crystal; symmetry; functional; remark; result
AgHoTe2; P-42_1m; HSEsol; -; "unit cell volume 225.8 Å³; number of atoms in the cell 8"
LaScZn2; P4/mmm; DFT-PBEsol; -; unit cell volume (Z = 1) 84.96 Å³
Sr2Pt4AgP3; P-4m2; DFT-r2SCAN; -; "unit cell volume (10 atoms) 187.6 Å³; volume per atom 18.76 Å³"
PdSi2; Fm-3m; DFT-r2SCAN; -; "unit cell volume (12 atoms) 192.4 Å³; volume per atom 16.03 Å³"
AgGdTe2; P3m1; r²SCAN+rVV10; -; unit cell volume (Z = 1) 126.6 Å³
Hf5Nb3Te4; P4mm; r²SCAN+D4; -; "unit cell volume (Z = 1) 285.4 Å³; volume per atom 23.78 Å³"
BiCoLa4Sb; Amm2; MACE-MPA-0 (machine-learned potential); -; "unit cell volume 419.7 Å³; number of formula units Z 2"
Cs3KTe2; P-4m2; DFT-PBEsol; -; "unit cell volume 323.9 Å³; number of atoms in the cell 6"
Ca2O10Pb3Ti; P-1; DFT-r2SCAN; -; "unit cell volume (16 atoms) 221.0 Å³; volume per atom 13.81 Å³"
MoSi6W2; C2/m; DFT-PBE; -; "unit cell volume 246.2 Å³; number of formula units Z 2"
In2Li2STe3; C2; DFT-r2SCAN; -; unit cell volume (16 atoms) 486.5 Å³
Ga2MgS3Se; P1; SevenNet-l3i5 (machine-learned potential); -; "unit cell volume 165.7 Å³; number of atoms in the cell 7; volume per atom 23.67 Å³"
Ir4K3P4; I4/mmm; r²SCAN+rVV10; -; "unit cell volume 518.1 Å³; number of formula units Z 2"
CoCu2O3; Pmmn; DFT-r2SCAN; -; "unit cell volume (Z = 2) 120.7 Å³; volume per atom 10.06 Å³"
MgMoFe4; F-43m; DFT-r2SCAN; -; "unit cell volume (Z = 4) 318.2 Å³; volume per atom 13.26 Å³"
AsCsNi; Pnma; DFT-r2SCAN; -; "unit cell volume 365.6 Å³; number of formula units Z 4"
BrCu2N2Ta; P-6m2; DFT-PBEsol; -; "unit cell volume 77.53 Å³; number of formula units Z 1; volume per atom 12.92 Å³"
CrSi2; P4/mmm; DFT-PBEsol; not the ground state; unit cell volume (3 atoms) 39.92 Å³
Ca2Ga2Al2Se3S5; P1; DFT-r2SCAN; -; "unit cell volume 336.6 Å³; number of atoms in the cell 14"
rock-salt PbSe; Fm-3m; DFT-PBEsol; -; "unit cell volume 227.2 Å³; number of atoms in the cell 8; volume per atom 28.40 Å³"
AlCl6Cu2; Ibam; r²SCAN+rVV10; -; "unit cell volume 875.2 Å³; number of formula units Z 4"
cadmium ferrite (CdFe2O4); -; r²SCAN+U; -; "unit cell volume 665.8 Å³; number of formula units Z 8"
LaMnRhSi2; I-4m2; DFT-r2SCAN; -; "unit cell volume 177.9 Å³; number of atoms in the cell 10; volume per atom 17.79 Å³"
BiSbTl2; P-4m2; SevenNet-l3i5 (machine-learned potential); -; "unit cell volume 166.2 Å³; number of formula units Z 1"